C8H4Cu3N7 in C2/c by r²SCAN+rVV10 → conduction-band density-of-states effective mass 15 m_0, effective conduction band density of states (300 K) 1.4e+21 per cm³, energy separation to the next conduction band 0.00 eV, effective mass of a hole (m*_h) 6.4 m_0, valence-band density-of-states effective mass 11 m_0, N_v at 300 K 8.7e+20 per cm³
potassium neodymium tetraphosphate in No. 15 by r2SCAN → conduction-band density-of-states effective mass 0.53 m_0, effective conduction band density of states (300 K) 9.6e+18 per cm³, energy separation to the next conduction band 0.27 eV, effective mass of a hole (m*_h) 6.7 m_0, valence-band density-of-states effective mass 8.5 m_0, N_v at 300 K 6.2e+20 per cm³
C12H16MoO7P in No. 2 by r²SCAN+rVV10 → conduction-band density-of-states effective mass 15 m_0, effective conduction band density of states (300 K) 1.4e+21 per cm³, energy separation to the next conduction band 0.30 eV, effective mass of a hole (m*_h) 39 m_0, valence-band density-of-states effective mass 13 m_0, N_v at 300 K 1.1e+21 per cm³
C6H6O6U in No. 58 by r²SCAN+rVV10 → conduction-band density-of-states effective mass 32 m_0, effective conduction band density of states (300 K) 4.5e+21 per cm³, energy separation to the next conduction band 0.00 eV, effective mass of a hole (m*_h) 4.5 m_0, valence-band density-of-states effective mass 11 m_0, N_v at 300 K 8.6e+20 per cm³
Al5P3S3 in Pmm2 by r2SCAN → conduction-band density-of-states effective mass 0.58 m_0, effective conduction band density of states (300 K) 1.1e+19 per cm³, energy separation to the next conduction band 0.07 eV, effective mass of a hole (m*_h) 1.5 m_0, valence-band density-of-states effective mass 3.8 m_0, N_v at 300 K 1.8e+20 per cm³
Ba(O2)3 in No. 15 by r2SCAN → conduction-band density-of-states effective mass 11 m_0, effective conduction band density of states (300 K) 9.4e+20 per cm³, energy separation to the next conduction band of the same spin 0.43 eV, effective mass of a hole (m*_h) 5.1 m_0, valence-band density-of-states effective mass 5.7 m_0, N_v at 300 K 3.5e+20 per cm³
CsCl4 in No. 14 by r²SCAN+rVV10 → conduction-band density-of-states effective mass 28 m_0, effective conduction band density of states (300 K) 3.7e+21 per cm³, energy separation to the next conduction band 0.00 eV, effective mass of a hole (m*_h) 11 m_0, valence-band density-of-states effective mass 13 m_0, N_v at 300 K 1.1e+21 per cm³
C16H10AgClN4O6 in No. 2 by r²SCAN+rVV10 → conduction-band density-of-states effective mass 10 m_0, effective conduction band density of states (300 K) 8.4e+20 per cm³, energy separation to the next conduction band 0.06 eV, valence-band density-of-states effective mass 17 m_0, N_v at 300 K 1.8e+21 per cm³, energy separation between the two highest valence bands 0.24 eV
ZrTi2Ni4Sb4 in No. 121 by r2SCAN → conduction-band density-of-states effective mass 2.9 m_0, effective conduction band density of states (300 K) 1.3e+20 per cm³, energy separation to the next conduction band 0.00 eV, effective mass of a hole (m*_h) 1.2 m_0, valence-band density-of-states effective mass 6.3 m_0, N_v at 300 K 4e+20 per cm³
AgBi2RuO6 in R3 by r2SCAN → conduction-band density-of-states effective mass 3.6 m_0, effective conduction band density of states (300 K) 1.7e+20 per cm³, energy separation to the next conduction band of the same spin 0.23 eV, effective mass of a hole (m*_h) 3.6 m_0, valence-band density-of-states effective mass 6.0 m_0, N_v at 300 K 3.7e+20 per cm³
AgTcBr5 in C2/c by r²SCAN+rVV10 → conduction-band density-of-states effective mass 3.7 m_0, effective conduction band density of states (300 K) 1.8e+20 per cm³, energy separation to the next conduction band of the same spin 0.28 eV, effective mass of a hole (m*_h) 2.3 m_0, valence-band density-of-states effective mass 3.9 m_0, N_v at 300 K 1.9e+20 per cm³
C16H13BrN2O3 in No. 9 by r²SCAN+rVV10 → conduction-band density-of-states effective mass 3.1 m_0, effective conduction band density of states (300 K) 1.4e+20 per cm³, energy separation to the next conduction band 0.00 eV, effective mass of a hole (m*_h) 10 m_0, valence-band density-of-states effective mass 13 m_0, N_v at 300 K 1.2e+21 per cm³
C12H16NiS8 in No. 1 by r²SCAN+rVV10 → conduction-band density-of-states effective mass 2.4 m_0, effective conduction band density of states (300 K) 9.1e+19 per cm³, energy separation to the next conduction band 1.07 eV, effective mass of a hole (m*_h) 0.56 m_0, valence-band density-of-states effective mass 1.1 m_0, N_v at 300 K 2.7e+19 per cm³
K2As in No. 166 by r²SCAN+rVV10 → conduction-band density-of-states effective mass 0.25 m_0, effective conduction band density of states (300 K) 3.2e+18 per cm³, energy separation to the next conduction band 1.72 eV, effective mass of a hole (m*_h) 3.1 m_0, valence-band density-of-states effective mass 4.8 m_0, N_v at 300 K 2.6e+20 per cm³
CdCo4O8 in No. 12 by r²SCAN+U → conduction-band density-of-states effective mass 8.2 m_0, effective conduction band density of states (300 K) 5.9e+20 per cm³, energy separation to the next conduction band of the same spin 0.34 eV, effective mass of a hole (m*_h) 2.8 m_0, valence-band density-of-states effective mass 2.9 m_0, N_v at 300 K 1.3e+20 per cm³
BaSrMgSe3 in No. 62 by r²SCAN+rVV10 → conduction-band density-of-states effective mass 0.51 m_0, effective conduction band density of states (300 K) 9.1e+18 per cm³, energy separation to the next conduction band 0.14 eV, effective mass of a hole (m*_h) 1.3 m_0, valence-band density-of-states effective mass 2.1 m_0, N_v at 300 K 7.7e+19 per cm³
pyrochlore cadmium osmate by r2SCAN → conduction-band density-of-states effective mass 0.74 m_0, effective conduction band density of states (300 K) 1.6e+19 per cm³, energy separation to the next conduction band of the same spin 0.11 eV, effective mass of a hole (m*_h) 1.6 m_0, valence-band density-of-states effective mass 1.6 m_0, N_v at 300 K 5.2e+19 per cm³
YTeF in No. 129 by r2SCAN → conduction-band density-of-states effective mass 0.77 m_0, effective conduction band density of states (300 K) 1.7e+19 per cm³, energy separation to the next conduction band 0.95 eV, effective mass of a hole (m*_h) 0.51 m_0, valence-band density-of-states effective mass 2.3 m_0, N_v at 300 K 8.7e+19 per cm³
C30H22Cl2N2O4Pt in No. 2 by r²SCAN+rVV10 → conduction-band density-of-states effective mass 4.9 m_0, effective conduction band density of states (300 K) 2.7e+20 per cm³, energy separation to the next conduction band 0.01 eV, valence-band density-of-states effective mass 23 m_0, N_v at 300 K 2.7e+21 per cm³, energy separation between the two highest valence bands 0.40 eV
strontium yttrium niobate in No. 12 by r2SCAN → conduction-band density-of-states effective mass 1.8 m_0, effective conduction band density of states (300 K) 5.9e+19 per cm³, energy separation to the next conduction band 0.15 eV, effective mass of a hole (m*_h) 3.2 m_0, valence-band density-of-states effective mass 8.9 m_0, N_v at 300 K 6.6e+20 per cm³
CsRbAg2Br4 in No. 123 by r²SCAN+rVV10 → conduction-band density-of-states effective mass 0.38 m_0, effective conduction band density of states (300 K) 5.8e+18 per cm³, energy separation to the next conduction band 1.52 eV, effective mass of a hole (m*_h) 0.62 m_0, valence-band density-of-states effective mass 1.7 m_0, N_v at 300 K 5.7e+19 per cm³
K2RaAm2O7 in No. 139 by r2SCAN → conduction-band density-of-states effective mass 21 m_0, effective conduction band density of states (300 K) 2.5e+21 per cm³, energy separation to the next conduction band of the same spin 0.00 eV, effective mass of a hole (m*_h) 8.3 m_0, valence-band density-of-states effective mass 10 m_0, N_v at 300 K 8.4e+20 per cm³
Ba3Pb2(BO3)3Br in C2221 by r2SCAN → conduction-band density-of-states effective mass 5.1 m_0, effective conduction band density of states (300 K) 2.9e+20 per cm³, energy separation to the next conduction band 0.02 eV, effective mass of a hole (m*_h) 1.3 m_0, valence-band density-of-states effective mass 1.3 m_0, N_v at 300 K 3.7e+19 per cm³
Sr2MgAsP in Cmc21 by r²SCAN+rVV10 → conduction-band density-of-states effective mass 0.49 m_0, effective conduction band density of states (300 K) 8.6e+18 per cm³, energy separation to the next conduction band 0.79 eV, effective mass of a hole (m*_h) 1.1 m_0, valence-band density-of-states effective mass 1.2 m_0, N_v at 300 K 3.3e+19 per cm³